Formula & Space group & Functional & Remark & Result \\
\hline
SrCaTe2 & R-3m, #166 & DFT-HSE06 & - & high-frequency relative permittivity 5.57; index of refraction (n) 2.36; refractive index anisotropy (Δn) 0.004; reflectance in the transparent region below the gap 0.164; electronic polarizability volume 19.8 Å³ per formula unit \\
BaGd2O4 & Fd-3m & r2SCAN and HSE06 & - & high-frequency relative permittivity 3.55; lattice contribution to the static dielectric constant 13.4; index of refraction (n) 1.89; refractive index anisotropy (Δn) 0.000; reflectance in the transparent region below the gap 0.094; electronic polarizability volume 14.1 Å³ per formula unit \\
Sr4OF6 & P42/nmc & DFT-r2SCAN & - & high-frequency relative permittivity 2.30; lattice contribution to the static dielectric constant 4.53; index of refraction (n) 1.52; refractive index anisotropy (Δn) 0.007; reflectance in the transparent region below the gap 0.042; electronic polarizability volume 13.9 Å³ per formula unit \\
Ca3GeO4Cl2 & Pnma & DFT-r2SCAN & - & high-frequency relative permittivity 3.04; index of refraction (n) 1.74; refractive index anisotropy (Δn) 0.009; reflectance in the transparent region below the gap 0.073; electronic polarizability volume 16.6 Å³ per formula unit; maximum polar LO phonon wavenumber 786 cm^-1 \\
AgMgP2O7 & C2, #5 & DFT-HSE06 & - & high-frequency relative permittivity 3.67; index of refraction (n) 1.92; refractive index anisotropy (Δn) 0.379; reflectance in the transparent region below the gap 0.099; electronic polarizability volume 14.1 Å³ per formula unit \\
Ba3Hf2TiO9 & P-3m1, #164 & DFT-HSE06 & - & high-frequency relative permittivity 4.48; index of refraction (n) 2.12; refractive index anisotropy (Δn) 0.003; reflectance in the transparent region below the gap 0.128; electronic polarizability volume 26.8 Å³ per formula unit \\
LaSeCl & Pnma, #62 & r2SCAN and r2SCAN+rVV10 & - & high-frequency relative permittivity 6.34; lattice contribution to the static dielectric constant 11.1; index of refraction (n) 2.52; refractive index anisotropy (Δn) 0.079; reflectance in the transparent region below the gap 0.186; electronic polarizability volume 11.5 Å³ per formula unit \\
KCu3Se2 & C2/m, #12 & DFT-r2SCAN & has imaginary modes & high-frequency relative permittivity 8.33; index of refraction (n) 2.89; refractive index anisotropy (Δn) 0.523; reflectance in the transparent region below the gap 0.236; electronic polarizability volume 20.0 Å³ per formula unit; maximum polar LO phonon wavenumber 223 cm^-1 \\
Ti2FeNiSb2 & R3m, #160 & DFT-HSE06 & - & high-frequency relative permittivity 18.6; index of refraction (n) 4.31; refractive index anisotropy (Δn) 0.054; reflectance in the transparent region below the gap 0.389; electronic polarizability volume 20.8 Å³ per formula unit \\
CaCuMgF6 & P-31c, #163 & DFT-HSE06 & - & high-frequency relative permittivity 2.08; index of refraction (n) 1.44; refractive index anisotropy (Δn) 0.020; reflectance in the transparent region below the gap 0.033; electronic polarizability volume 7.20 Å³ per formula unit \\
FeSn(PO4)2 & P21/m, #11 & r2SCAN+U and HSE06 & - & high-frequency relative permittivity 2.94; lattice contribution to the static dielectric constant 4.22; index of refraction (n) 1.71; refractive index anisotropy (Δn) 0.027; reflectance in the transparent region below the gap 0.069; electronic polarizability volume 13.6 Å³ per formula unit \\
BaHfN2 & P4/nmm, #129 & DFT-r2SCAN & - & high-frequency relative permittivity 6.49; lattice contribution to the static dielectric constant 21.2; index of refraction (n) 2.55; refractive index anisotropy (Δn) 0.026; reflectance in the transparent region below the gap 0.190; electronic polarizability volume 11.1 Å³ per formula unit \\